Calculated properties

With r2SCAN meta-GGA, we obtain for VPd6In (P4/mmm) a shear modulus of 61.4 GPa, an elastic modulus of 165 GPa, a Poisson's ratio of 0.34, a calculated density of 11 g/cm3, a bulk modulus of 171 GPa and an A^U of 1.1.
Calculations on ReFe16Al34 (I4/m) with r2SCAN meta-GGA yield a shear modulus of 112 GPa and an elastic modulus of 260 GPa.
Calculations on Mg5Pd4Ga (P4/mmm) with r2SCAN meta-GGA yield a shear modulus of 28.2 GPa, an elastic modulus of 76.5 GPa, a Poisson's ratio of 0.36, a calculated density of 6.33 g/cm3, a bulk modulus of 90.0 GPa and an A^U of 8.8.
With r2SCAN meta-GGA, we obtain for BaNiPdZn (R3m) a shear modulus of 23.8 GPa, an elastic modulus of 62.9 GPa, a Poisson's ratio of 0.32, a calculated density of 6.85 g/cm3, a bulk modulus of 56.9 GPa and an A^U of 2.2.
Calculations on MnInCr4Se8 (F-43m) with r2SCAN meta-GGA yield a shear modulus of 23.1 GPa, an elastic modulus of 62.3 GPa, a Poisson's ratio of 0.35, a calculated density of 5.32 g/cm3, a bulk modulus of 68.7 GPa and an A^U of 1.3.
With r2SCAN meta-GGA, we obtain for HfZrAu (I4mm) a shear modulus of 55.5 GPa, an elastic modulus of 146 GPa, a Poisson's ratio of 0.32, a calculated density of 12.5 g/cm3, a bulk modulus of 133 GPa and an A^U of 0.51.
With r²SCAN+U, we obtain for Ni2V2O7 (Fdd2) a shear modulus of 21 GPa and an elastic modulus of 59 GPa.
Calculations on Ta2CSeS (P3m1) with r²SCAN+rVV10 yield a shear modulus of 49.9 GPa, an elastic modulus of 123 GPa, a Poisson's ratio of 0.23, a calculated density of 9.70 g/cm3, a bulk modulus of 59.1 GPa and an A^U of 5.5.
With r²SCAN+U, we obtain for Zn3Cr3O8 (R-3m) a shear modulus of 71.9 GPa, an elastic modulus of 192 GPa, a Poisson's ratio of 0.33, a calculated density of 5.50 g/cm3, a bulk modulus of 192 GPa and an A^U of 0.67.
Calculations on PrInO3 perovskite with r2SCAN meta-GGA yield a shear modulus of 65 GPa and an elastic modulus of 171 GPa.
With r2SCAN meta-GGA, we obtain for Sr2RhRuO6 (R-3) a shear modulus of 65.8 GPa, an elastic modulus of 176 GPa, a Poisson's ratio of 0.34, a calculated density of 6.50 g/cm3, a bulk modulus of 179 GPa and an A^U of 0.11.
With r2SCAN meta-GGA, we obtain for Y2Zn6In (P-3m1) a shear modulus of 19.2 GPa, an elastic modulus of 53.3 GPa, a Poisson's ratio of 0.39, a calculated density of 6.79 g/cm3, a bulk modulus of 79.3 GPa and an A^U of 6.5.